compound	symmetry	method	absorption of a small sphere in water (400 to 700 nm) [μm²/μm³]	absorption of a small sphere in water (700 to 1350 nm) [μm²/μm³]
La3Ir2	P-3m1	DFT (r2SCAN)	11	9.3